First-principles data

Formula; Space group; Functional; Result; measured
trigonal Br1 Cu1; P3121, trigonal; rev-vdW-DF2; ρ_calc 5.37 g cm⁻³; Br1 Cu1 (zincblende, F-43m): density = 5.169 g/cm³ (single crystal, 300 K, X-ray density)
tetragonal Cu2 Np1 Si2; I4/mmm, tetragonal; r²SCAN; "ρ_calc 8.79 g cm⁻³; energy relative to competing phases -140 meV per atom; cohesive energy of the solid 4.80 eV atom⁻¹; DOS at the Fermi level 0.35 per eV per atom"; -
hexagonal Cd1 H1 Sb1 Sr1; P63mc, hexagonal; r²SCAN; "ρ_calc 5.42 g cm⁻³; cohesive energy of the solid 2.57 eV atom⁻¹"; -
trigonal Au1 Cu1 Sn2; P-3m1, trigonal; PBEsol; "ρ_calc 10.18 g cm⁻³; DOS at the Fermi level 0.33 per eV per atom"; -
orthorhombic Ag1 Bi1 S1 Se1; Cmc21, orthorhombic; r2SCAN+D4; ρ_calc 6.85 g cm⁻³; -
rhombohedral Ga1 Lu1 S2; R3m, rhombohedral; r²SCAN; "ρ_calc 5.47 g cm⁻³; energy relative to competing phases 190 meV per atom; cohesive energy of the solid 4.73 eV atom⁻¹"; -
tetragonal Ba1 Cd2 Pb2; I4/mmm, tetragonal; r2SCAN+rVV10; "ρ_calc 8.39 g cm⁻³; cohesive energy of the solid 2.64 eV atom⁻¹; DOS at the Fermi level 0.419 per eV per atom"; -
monoclinic Bi4 O9 Pm2; C2/m, monoclinic; r²SCAN; ρ_calc 9.13 g cm⁻³; -
Cs2TlNiO4; P-1; r2SCAN+U; "ρ_calc 4.71 g cm⁻³; energy relative to competing phases 68 meV per atom"; -
CsLaSnSe4; P21; r2SCAN+rVV10; "ρ_calc 4.95 g cm⁻³; energy relative to competing phases -2 meV per atom; cohesive energy of the solid 4.19 eV atom⁻¹"; -
Lu5Ni2Sb; I4/mcm; r²SCAN; "ρ_calc 10.34 g cm⁻³; cohesive energy of the solid 4.75 eV atom⁻¹; DOS at the Fermi level 0.76 per eV per atom"; -
triclinic Al1 Ga1 O5 Si1; P-1, triclinic; PBEsol; ρ_calc 4.40 g cm⁻³; -
orthorhombic B4 Mo3 Sc1; Amm2, orthorhombic; r²SCAN; "ρ_calc 7.27 g cm⁻³; energy relative to competing phases 50 meV per atom; DOS at the Fermi level 0.35 per eV per atom"; -
trigonal Bi1 Ni9; P-3, trigonal; r²SCAN; "ρ_calc 9.41 g cm⁻³; energy relative to competing phases 87 meV per atom; cohesive energy of the solid 4.33 eV atom⁻¹; DOS at the Fermi level 1.05 per eV per atom"; -
monoclinic Ge2 Mn1 O6 Zn1; C2/c, monoclinic; r2SCAN+U+rVV10; "ρ_calc 5.24 g cm⁻³; energy relative to competing phases 38 meV per atom"; -
cubic Mg1 Pd2 Y1; Fm-3m, cubic; PBEsol; "ρ_calc 7.33 g cm⁻³; DOS at the Fermi level 0.52 per eV per atom"; -
orthorhombic Co1 F1 O3 Sr2; Aea2, orthorhombic; r²SCAN; "ρ_calc 5.25 g cm⁻³; energy relative to competing phases 24 meV per atom; cohesive energy of the solid 5.21 eV atom⁻¹"; -
monoclinic Ga2 H2 K1 Te1; Cm, monoclinic; r²SCAN; "ρ_calc 3.51 g cm⁻³; energy relative to competing phases 59 meV per atom; cohesive energy of the solid 2.61 eV atom⁻¹"; -
tetragonal Mg2 Sn1; I4/mmm, tetragonal; PBE; "ρ_calc 3.87 g cm⁻³; cohesive energy of the solid 2.12 eV atom⁻¹; DOS at the Fermi level 0.50 per eV per atom"; Mg2 Sn1 (Fm-3m): density = 3.53 g/cm³ (298 K)
monoclinic Al2 Sb1 Se6 Y1; Pm, monoclinic; r2SCAN+rVV10; "ρ_calc 4.43 g cm⁻³; energy relative to competing phases 39 meV per atom; cohesive energy of the solid 4.16 eV atom⁻¹"; -
tetragonal Al3 B2 Ru4; P4/mmm, tetragonal; r²SCAN; "ρ_calc 7.99 g cm⁻³; energy relative to competing phases -51 meV per atom; cohesive energy of the solid 6.01 eV atom⁻¹; DOS at the Fermi level 0.25 per eV per atom"; -
orthorhombic Pt1 Y1; Cmcm, orthorhombic; r²SCAN; "ρ_calc 10.66 g cm⁻³; energy relative to competing phases 10 meV per atom; DOS at the Fermi level 0.68 per eV per atom"; -
orthorhombic La1 O4 Sc1 Sr1; Cmc21, orthorhombic; PBE; "ρ_calc 5.29 g cm⁻³; energy relative to competing phases 29 meV per atom; cohesive energy of the solid 6.47 eV atom⁻¹"; -
Co2GaS3Cl; Cm; r²SCAN; "ρ_calc 3.63 g cm⁻³; cohesive energy of the solid 3.86 eV atom⁻¹"; -
RaCuBS3; C2/m; r²SCAN; "ρ_calc 4.58 g cm⁻³; energy relative to competing phases 41 meV per atom; cohesive energy of the solid 4.49 eV atom⁻¹"; -
orthorhombic H4 La2 O2 Pd1; Cmce, orthorhombic; r²SCAN; "ρ_calc 6.21 g cm⁻³; cohesive energy of the solid 4.71 eV atom⁻¹"; -
RbUO3; Pm-3m; r²SCAN; "ρ_calc 7.59 g cm⁻³; energy relative to competing phases -65 meV per atom; cohesive energy of the solid 6.13 eV atom⁻¹"; -
(H3O)K3(HSO4)4; P1; r2SCAN+rVV10; "ρ_calc 2.38 g cm⁻³; cohesive energy of the solid 4.11 eV atom⁻¹"; -
hexagonal Mg1 Pd1 Sb1; P63mc, hexagonal; r²SCAN; "ρ_calc 6.75 g cm⁻³; energy relative to competing phases 61 meV per atom; cohesive energy of the solid 3.39 eV atom⁻¹; DOS at the Fermi level 0.41 per eV per atom"; -
tetragonal Cl5 In2 K1 Mn1; P4/mmm, tetragonal; r2SCAN+rVV10; "ρ_calc 3.22 g cm⁻³; energy relative to competing phases 71 meV per atom; cohesive energy of the solid 3.27 eV atom⁻¹"; -
CsCl-type ThBi; -; PBEsol; "ρ_calc 12.48 g cm⁻³; DOS at the Fermi level 1.19 per eV per atom"; -
MnSe; P63/mmc; r2SCAN+rVV10; "ρ_calc 5.69 g cm⁻³; energy relative to competing phases 14 meV per atom; cohesive energy of the solid 4.00 eV atom⁻¹"; "MnSe (α, Fm-3m): cohesive energy = 697.9 kJ/mol (0 K, mass spectrometry); MnSe (α, NaCl type, Fm-3m): density = 5.47 g/cm³ (X-ray lattice constant)"